Computed values

When CoGa2O6Pt [P-1] is calculated with r²SCAN+U, the crystallographic density D_x is 7.37 g cm⁻³ and the decomposition energy (negative if stable) is 60 meV/atom.

When Be2Co3V [P-3m1] is calculated with r2SCAN meta-GGA, the crystallographic density D_x is 7.06 g cm⁻³, the decomposition energy (negative if stable) is 26 meV/atom, the E_coh per atom is 4.64 eV per atom and the electronic density of states at the Fermi level N(E_F) is 0.25 per eV per atom.

We ran r2SCAN meta-GGA on orthorhombic strontium tin oxide [Pnma] and found that its crystallographic density D_x is 6.37 g cm⁻³, its decomposition energy (negative if stable) is -39 meV/atom and its E_coh per atom is 5.20 eV per atom. Measurements on it find a density of 6.434 g/cm³ (perovskite, from unit-cell volume).

We ran r²SCAN+rVV10 on GeW2S6 [P-3m1] and found that its crystallographic density D_x is 6.27 g cm⁻³, its decomposition energy (negative if stable) is 73 meV/atom and its E_coh per atom is 5.04 eV per atom.

We ran DFT (PBEsol) on InSbSe3 [Cc] and found that its crystallographic density D_x is 5.732 g cm⁻³, its ⟨d_NN⟩ is 2.615 Å, its a-axis length is 11.08 Å, its unit-cell edge length b is 6.898 Å, its c lattice constant is 7.311 Å and its lattice parameter β (conventional cell) is 101.0 deg. Experimentally, InSbSe3 (α, orthorhombic) has a density of 6.16 g/cm³.

We ran r2SCAN meta-GGA on Co3Mo4Si5 [Amm2] and found that its crystallographic density D_x is 7.97 g cm⁻³, its decomposition energy (negative if stable) is 53 meV/atom, its E_coh per atom is 5.39 eV per atom and its electronic density of states at the Fermi level N(E_F) is 0.59 per eV per atom.

When CuNiRhTi [Pmmm] is calculated with r2SCAN meta-GGA, the crystallographic density D_x is 8.997 g cm⁻³, the ⟨d_NN⟩ is 2.545 Å, the a-axis length is 3.457 Å, the unit-cell edge length b is 3.737 Å, the c lattice constant is 3.901 Å and the avg. NN distance at the Ti site (12 neighbors) is 2.617 Å.

We ran r2SCAN meta-GGA on CdGaGeNi3 [P-6m2] and found that its crystallographic density D_x is 8.14 g cm⁻³, its decomposition energy (negative if stable) is 30 meV/atom, its E_coh per atom is 3.86 eV per atom and its electronic density of states at the Fermi level N(E_F) is 0.61 per eV per atom.

We ran r2SCAN meta-GGA on Al8AsN7 [F-43m] and found that its crystallographic density D_x is 3.440 g cm⁻³, its ⟨d_NN⟩ is 1.938 Å, its a-axis length is 9.088 Å, its mean As–neighbor distance (4 nearest neighbors) is 2.186 Å and its mean N–neighbor distance (4 nearest neighbors) is 1.941 Å.

When amorphous W67N33 is calculated with r2SCAN meta-GGA (remark: a learned potential made the glass), the dens. is 15.87 g cm⁻³, the mean coordination number is 9.55, the bond length (mean) is 2.639 Å and the ΔE_f is 0.0864 eV per atom.

We ran DFT (PBEsol) on Sr2HfTiO6 [P4mm] and found that its crystallographic density D_x is 6.431 g cm⁻³, its ⟨d_NN⟩ is 2.118 Å, its a-axis length is 4.007 Å, its c lattice constant is 8.000 Å and its avg. NN distance at the Hf site (6 neighbors) is 2.032 Å.

When melt-quenched amorphous Ge26Te74 is calculated with r²SCAN+rVV10 (remark: a learned potential made the glass), the dens. is 5.412 g cm⁻³, the E is 19.979 GPa, the mean coordination number is 2.607, the bond length (mean) is 2.701 Å and the ΔE_f is 0.072 eV per atom.